BiBr$_6$InRb$_2$ (space group Fm-3m, No. 225)
functional: r²SCAN
unit-cell volume (Z = 4): 1626 Å³
volume per atom: 40.64 Å³

Cu$_7$Pd$_5$ (space group C2/m, No. 12)
functional: r²SCAN
unit cell volume (Z = 2): 313.0 Å³

Co$_2$Sr (space group Fd-3m, No. 227)
functional: PET-OMat-S (machine-learned potential)
unit cell volume (Z = 8): 415.4 Å³

Ge$_5$Si$_3$ (space group R3m, No. 160)
functional: GFN1-xTB (tight binding)
cell volume (hexagonal axes): 560.5 Å³
number of formula units Z: 3
volume per atom: 23.35 Å³